At the r²SCAN level, KLu2SbTe2 (P-3m1) shows a cell volume V of 193.3 Å³ and a number of formula units Z of 1.
According to HSE06, Ag2MgGeO4 (Pc) has a unit cell volume of 223.7 Å³, a number of atoms in the cell of 16 and a volume per atom of 13.98 Å³.
At the r²SCAN level, Sb2B3N5 (R3m) shows a unit cell volume (hexagonal axes, Z = 3) of 286.6 Å³.
According to r²SCAN+rVV10, C4H16Cl2N2O10 (P21/c) has a volume of the conventional unit cell of 586.2 Å³, a number of formula units Z of 2 and a volume per atom of 8.620 Å³.
At the PBEsol level, rubidium lithium zinc sulfide (RbLiZnS2) (C2/c) shows a volume of the unit cell of 435.1 Å³, a number of atoms in the cell of 20 and a volume per atom of 21.76 Å³.
According to HSE06, NbMoO4 (Cmmm) has a unit cell volume (Z = 2) of 140.4 Å³ and a volume per atom of 11.70 Å³.
At the r²SCAN level, LiH (Fm-3m) shows a unit-cell volume (Z = 4) of 64.36 Å³.
According to PET-OMat-S (machine-learned potential), rubidium potassium sulfide (Rb3KS2) (P-4m2) has a unit cell volume of 232.8 Å³ and a number of formula units Z of 1.
According to r²SCAN, rubidium sodium zirconium fluoride (Rb2NaZrF6) (I4/mmm) has a unit cell volume of 333.4 Å³ and a number of formula units Z of 2.
According to PET-OMAD-S (machine-learned potential), magnesium platinum thallium silicide (MgPtTlSi) (P63mc) has a volume of the conventional unit cell (8 atoms) of 170.2 Å³.
According to PBEsol, tetragonal GeP (I4mm) has a unit cell volume (Z = 2) of 69.92 Å³.
According to HSE06, palladium germanide (PdGe) (P63/mmc) has a volume of the unit cell of 66.86 Å³, a number of formula units Z of 2 and a volume per atom of 16.72 Å³.
At the r²SCAN+SOC level, hafnium zirconium titanium nitride (HfZr2TiN2) (Amm2) shows a unit cell volume of 179.7 Å³ and a number of formula units Z of 2.
At the SCAN+rVV10 level, TeSe2 (C2) (remark: doubtful: it relaxed to a cell whose proportions differ from the given one's by over 8%) shows a volume of the conventional unit cell of 170.5 Å³ and a number of formula units Z of 2.
According to PBEsol+D3(BJ), lithium strontium nitride (LiSrN) (P42/mmc) has a volume of the conventional unit cell of 102.1 Å³ and a number of formula units Z of 2.
At the PBEsol level, lithium vanadium molybdenum oxide (Li2VMoO4) (P-1) shows a conventional cell volume (Z = 1) of 68.07 Å³ and a volume per atom of 8.509 Å³.
At the LAK level, TlHgCl3 (Pnma) shows a cell volume V (20 atoms) of 589.4 Å³.
According to PBEsol, Rh6CuNiAl4 (I4/mmm) has a unit cell volume (Z = 2) of 309.1 Å³.
According to r²SCAN, Ca3NiZn (C2/m) has a unit cell volume of 529.6 Å³, a number of atoms in the cell of 20 and a volume per atom of 26.48 Å³.
According to r²SCAN+D3(BJ), vanadium tin platinum selenide (VSnPtSe6) (Cm) has a volume of the unit cell (18 atoms) of 404.0 Å³ and a volume per atom of 22.44 Å³.
According to r²SCAN+rVV10, yttrium zirconium oxide (Y3ZrO) (P4/mmm) has a unit cell volume of 115.5 Å³ and a number of atoms in the cell of 5.
At the PBEsol level, Gd2CuPtAl8Ge4 (C2/m) shows a cell volume V (Z = 2) of 607.4 Å³ and a volume per atom of 18.98 Å³.
At the r²SCAN level, magnesium nickel germanide (MgNiGe) (Pnma) shows a cell volume V (12 atoms) of 179.4 Å³.
According to r²SCAN, magnesium cadmium indium telluride (Mg4Cd2In2Te) (P-3m1) has a cell volume of 217.4 Å³ and a number of atoms in the cell of 9.
According to r²SCAN, ZnHfZrN3 (R3m) has a volume of the unit cell (hexagonal axes) of 217.4 Å³ and a number of atoms in the cell of 18.
At the r²SCAN level, zirconium vanadium nitride (Zr3VN2) (Amm2) shows a conventional cell volume of 175.6 Å³ and a number of formula units Z of 2.
According to r²SCAN, MgPbSeS (P1) has a cell volume V of 212.0 Å³, a number of formula units Z of 2 and a volume per atom of 26.50 Å³.
At the PBEsol level, In5Ga2BN8 (P3m1) shows a volume of the conventional unit cell (Z = 1) of 212.7 Å³.
According to PET-OMat-S (machine-learned potential), HfRh3 (Pm-3m) has a unit cell volume of 61.08 Å³ and a number of formula units Z of 1.
At the HSE06 level, ordered Ge0.0625Si0.9375C (P-42m) shows a unit-cell volume (32 atoms) of 331.8 Å³.
At the PBEsol level, gallium aluminum arsenide (GaAl2As3) (I-4m2) shows a volume of the unit cell (Z = 2) of 275.9 Å³ and a volume per atom of 22.99 Å³.
At the revPBE+D3(BJ)+SOC level, B2PSb (R3m) shows a cell volume (hexagonal axes, 12 atoms) of 172.1 Å³.